First-principles data

DFT-r2SCAN run on MoCrAl2B2 [Amm2, No. 38] finished: resistivity times mean free path along worst axis = 96.4 ×10⁻¹⁶ Ω m²
DFT-r2SCAN run on MgCm2IrO6 [P21/c, No. 14] finished: resistivity times mean free path along worst axis = 534 ×10⁻¹⁶ Ω m², spin polarisation of current = 100 %
DFT-r2SCAN run on Ag6ZnSn [P-1, No. 2] finished: resistivity times mean free path along worst axis = 15.5 ×10⁻¹⁶ Ω m²
r2SCAN+rVV10 run on La4C2Se [R-3m, No. 166] finished: resistivity times mean free path along worst axis = 68.6 ×10⁻¹⁶ Ω m²